Within r²SCAN+rVV10, Y4In3Te8 (C2/m, no. 12) is found to have a volume of 32.8 Å³/atom.
Within r²SCAN+DMFT at 600 K with a fixed double counting, paramagnetic, Ti3Mn3Si2As (P-62m) (double counting: fixed, bands: r2scan, kelvin: 600) is found to have a paramagnet's gap by DMFT of 0.0 eV, a paramagnet's largest lasting local moment along one axis by DMFT of 1.10 μB and a largest instantaneous local moment along one axis by DMFT of 2.26 μB.
CsCrH3 (P63/mmc) was studied in r²SCAN, where its mean Bader basin volume (Cs) equals 40.7 Å³, its mean Bader basin volume (Cr) equals 14.0 Å³ and its mean Bader basin volume (H) equals 12.4 Å³.
La4Sb3O4 (Amm2, no. 38) was studied in r²SCAN, where its elastic constant (C44) equals 34.6 GPa, its elastic constant (C55) equals 21.9 GPa and its elastic constant (C66) equals 47.5 GPa.